First-principles data

crystal  space group  measured  method  result
NiPd3Sb12  R-3, #148  -  r2SCAN+rVV10  energy above hull (E_hull) 33 meV/atom; cohesive energy of the solid 3.44 eV/atom; electronic DOS g(EF) 0.56 per eV per atom; bare electronic specific heat coefficient γ 21.0 mJ/(mol K²); density 7.40 g/cm³; energy of formation including the spin-orbit interaction -0.200 eV/atom
Sc2Cu5Zn12  R-3m, #166  -  r2SCAN  energy above hull (E_hull) 3 meV/atom; cohesive energy of the solid 2.60 eV/atom; electronic DOS g(EF) 0.38 per eV per atom; bare electronic specific heat coefficient γ 16.9 mJ/(mol K²); density 7.33 g/cm³
ordered ZnSe0.75S0.25  R3m, #160  -  r2SCAN  heat capacity Cv at 50 K 15.2 J/(mol K); heat capacity Cv at 100 K 31.2 J/(mol K); heat capacity Cv at 200 K 43.4 J/(mol K); heat capacity Cv at 298 K 46.8 J/(mol K); heat capacity Cv at 600 K 49.0 J/(mol K); heat capacity Cv at 1000 K 49.6 J/(mol K)
1T-NbTe2  -  NbTe2 (C2/m): Sommerfeld coefficient 3 mJ/(mol K²)  PBEsol+DMFT  electronic heat capacity coefficient 5.637 mJ/(mol K²)